First-principles data

Pb2BaP2 in R-3m by r²SCAN+rVV10 → Nv at 300 K 3.2e+18 cm⁻³, splitting of the top two valence bands 1.18 eV
IrAg2F6 in C2/m by DFT-r2SCAN → Nv at 300 K 9.1e+19 cm⁻³, valence-band separation Ev1 − Ev2 within the VBM spin channel 0.20 eV
BaCmCl5 in C2/c by r²SCAN+rVV10 → Nv at 300 K 2.9e+19 cm⁻³, valence-band separation Ev1 − Ev2 within the VBM spin channel 0.31 eV, magnitude of the VBM offset between spin channels 0.22 eV
TiIn2KBr6 in P-1 by r²SCAN+U+rVV10 → Nv at 300 K 4.7e+19 cm⁻³, valence-band separation Ev1 − Ev2 within the VBM spin channel 0.60 eV, magnitude of the VBM offset between spin channels 0.57 eV